CoGaGe [P4/nmm, no. 129]
functional: PBEsol+DMFT
electronic heat capacity coefficient γ: 6.642 mJ/(mol K²)